First-principles data

With r2SCAN+rVV10, we obtain for La4CuTe3 (P2/c) a plasma frequency of 1.59 eV, a rms Fermi velocity of 2.17 ×10⁵ m/s, a resistivity times mean free path of 45.4 ×10⁻¹⁶ Ω m², a lowest plasma frequency of 1.27 eV, a highest plasma frequency of 1.91 eV and a resistivity times mean free path along best axis of 33.7 ×10⁻¹⁶ Ω m².
With r²SCAN, we obtain for LaFe2SiB (I4mm) a theoretical band gap of 0.0 eV.
With r2SCAN with spin–orbit coupling, we obtain for ordered Mg0.5Hg0.5S (No. 160) (remark: The undoped crystal's own electrons and holes change the coefficient by 10 μV/K or more up to 10¹⁸ per cm³ at 900 K, and the second set's often at heavier doping and lower temperature too. Those values hang on the gap, and on giving electrons and holes the same relaxation time. r2SCAN usually makes a gap too narrow. HSE06 gives these bands a gap of 1.68 eV) a undoped Seebeck coefficient with scattering by density of states (600 K) of -903 μV/K and a undoped Seebeck coefficient with scattering by density of states (900 K) of -594 μV/K.
Calculations on Rh2Ca2O7 (No. 227) with HSE yield a theoretical gap of one spin of 2.99 eV.
Calculations on Ag2NiY3 (No. 12) with MACE-MPA-0 (machine-learned potential) yield a highest zone-centre vibration of the computed cell of 140.9 cm⁻¹.
With r²SCAN, we obtain for B2 FeV an absorption of a small sphere in water (400 to 700 nm) of 10 μm²/μm³ and an absorption of a small sphere in water (700 to 1350 nm) of 6.2 μm²/μm³.
With r2SCAN+rVV10, we obtain for amorphous Al11.1Ta2.4Te21.2O65.2 (remark: a learned potential made the glass; this method failed its lab check; its conductivities tend to be low) a Allen-Feldman thermal conductivity (600 K) of 0.638 W/(m K).
With r2SCAN shifted to the HSE06 gap, we obtain for CdMg5S6 (No. 12) an onset of direct absorption at 1 per μm of 4.18 eV, a theoretical onset above band gap of 1.12 eV, an onset of direct absorption at 10 per μm of 5.00 eV, a direct absorption at 589 nm of 0.00 per μm and an efficiency of an ideal solar cell 0.5 μm thick by direct absorption of 0.1 %.
With r²SCAN, we obtain for AuZr4C3 (No. 194) a net spin moment (with spin-orbit coupling) of 0.00 μB per formula unit.
Calculations on amorphous Si19.9La12.8Ti2.8O64.5 with r2SCAN+rVV10 (remark: a learned potential made the glass) yield a Cahill-Pohl minimum thermal conductivity at 300 K of 0.86 W/(m K), a Cahill-Pohl minimum thermal conductivity at high temperature of 0.95 W/(m K), a longitudinal speed of sound of 4.86 km/s and a transverse speed of sound of 2.57 km/s.
With r²SCAN, we obtain for Au2ScGe (No. 63) a mean interband ε2 from 800 to 2500 nm of 22.
Calculations on Mo15Se19 (R-3c) with r²SCAN yield an elastic constant (C11) of 51.0 GPa, an elastic constant (C12) of 19.6 GPa, an elastic constant (C13) of 26.5 GPa and an elastic constant (C33) of 75.9 GPa.